* Ti3Ru2PtFe3Al3 (space group Imm2): r2SCAN meta-GGA bulk modulus 213 GPa
* ordered La2Al2Se0.5S0.5 (space group C2/m): DFT (PBEsol) bulk modulus 71 GPa